Simulation summary

hexagonal Sc2O2S(0001) with a tetragonal YSi2(101) overlayer
functional: r2SCAN+rVV10
remark: this method failed a lab check: work of separation
work of separation per unit area: 0.85 J/m²

P6/mmm TaB2(10-11) on Immm Nb3B4(001)
functional: r2SCAN+rVV10
work of separation per unit area: 3.93 J/m²
smallest cross-interface atomic separation: 2.24 Å
contact potential difference V_CPD: 0.44 eV

tetragonal Th2N2Te(102) with a cubic SrTiO3(100) overlayer
functional: r2SCAN+rVV10
work of separation per unit area: 1.89 J/m²
smallest cross-interface atomic separation: 1.88 Å
interface dipole potential: 0.758 eV

I-42d MgSiAs2(110) on I-42d AgAlS2(110), fit 2
functional: r2SCAN+rVV10
work of separation per unit interface area: 0.83 J/m²
min. cross-interface atomic distance: 2.22 Å
interface dipole energy: -0.21 eV

cubic PbSe(100) with a stannite-type Cu2CdSnTe4(001) overlayer
functional: r2SCAN+rVV10
work of separation per unit area: 0.51 J/m²
smallest cross-interface atomic separation: 2.42 Å
interface dipole potential: 0.47 eV

scheelite HfGeO4(001) with an orthorhombic Pb3O4(100) overlayer
functional: r2SCAN+rVV10
work of separation per unit area: 1.08 J/m²
smallest cross-interface atomic separation: 1.99 Å
interface dipole potential: -0.885 eV

Nb(110)/HfO2(100) (polar orthorhombic hafnia type) interface
functional: r2SCAN+rVV10
remark: this method failed a lab check: a work of adhesion's change between two substrates
interface separation energy: 2.34 J/m²
work of adhesion (capped at twice the metal surface energy): 2.34 J/m²
angle of contact: 93.3 °

Cmcm CaPtO3(010) on P-421m AgYTe2(100)
functional: r2SCAN+rVV10
work of separation per unit area: 2.98 J/m²
smallest cross-interface atomic separation: 2.05 Å
interface dipole potential: 1.63 eV

zinc-blende BN(110) with a full-Heusler Co2FeGa(111) overlayer
functional: r2SCAN+rVV10
remark: this method failed a lab check: work of separation
work of separation per unit area: 2.27 J/m²

orthorhombic Bi2O2S(110) with a rhombohedral Bi2Te3(0001) overlayer
functional: r2SCAN+rVV10
work of separation per unit area: 0.28 J/m²
smallest cross-interface atomic separation: 3.24 Å
interface dipole potential: 0.04 eV

P63/mcm Hf5Al3N(10-10) on P-6m2 MoP(0001)
functional: r2SCAN+rVV10
work of separation per unit area: 4.46 J/m²
smallest cross-interface atomic separation: 2.58 Å
contact potential difference V_CPD: 0.434 eV

orthorhombic Ca2SnO4(010) with a hexagonal MoSe2(0001) overlayer
functional: r2SCAN+rVV10
work of separation per unit area: 0.540 J/m²
smallest cross-interface atomic separation: 3.21 Å
interface dipole potential: 0.761 eV